Simulation summary

We ran DFT (PBEsol) on CoPd2Zn (P4mm) (remark: another spin order may be lower) and found that its magnetic moment per formula unit is 1.78 μB. When orthorhombic Mn₅Hg₂S₆Se (Imm2) is calculated with DFT (PBEsol) (remark: not the ground state), the total magnetic moment per formula unit is 24.25 μB.